DFT results

At the DFT (r2SCAN) level, BaIr2Zn3 in No. 63 shows a DOS at the Fermi level of 0.55 per eV per atom.
At the DFT (r2SCAN) level, Ta4AuSiC2 in No. 187 shows a DOS at the Fermi level of 0.37 per eV per atom.
At the DFT (r2SCAN) level, Rh3Ga2Al2 in No. 166 shows a DOS at the Fermi level of 0.49 per eV per atom.
According to DFT (r2SCAN), ScTiCoIr in F-43m has a DOS at the Fermi level of 0.35 per eV per atom.
At the DFT (r2SCAN) level, CaCoGa3 in No. 62 shows a DOS at the Fermi level of 0.53 per eV per atom.
At the DFT (r2SCAN) level, La4CoSnSb in No. 63 shows a DOS at the Fermi level of 0.46 per eV per atom.
At the r²SCAN+U level, Fe3Sb(PO4)4 in No. 6 shows a DOS at the Fermi level of 0.11 per eV per atom.
At the DFT (r2SCAN) level, CaIrIn4 in Cmcm shows a DOS at the Fermi level of 0.42 per eV per atom.